| formula | symmetry | functional | result |
|---|---|---|---|
| CaSbO₃ | Pm-3m | DFT (PBEsol) | unit cell volume 70.85 Å³; number of formula units Z 1 |
| Na₂Cs₃I₃Cl₂ | I4/mmm | r2SCAN+rVV10 | unit cell volume (20 atoms) 840.4 Å³ |
| Al₈Pt₆Si | R-3 | r2SCAN meta-GGA | volume of the conventional unit cell (hexagonal axes) 711.7 Å³; number of formula units Z 3 |
| Ti₂Te₃S | Pm | r2SCAN+rVV10 | unit cell volume (6 atoms) 154.7 Å³ |
| TaOCl₂ | C2/m | r2SCAN+D4 | unit cell volume (Z = 4) 325.6 Å³ |
| Al₃Cu₃Pd₄Ni₂ | P3m1 | DFT (PBEsol) | unit cell volume 154.6 Å³; number of formula units Z 1 |
| CdRh₂Nd | Pmma | MACE-MPA-0 (machine-learned potential) | unit-cell volume 170.5 Å³; number of atoms in the cell 8 |
| LaTe₃ | Cmcm | vdW-DF-cx | cell volume (16 atoms) 501.8 Å³ |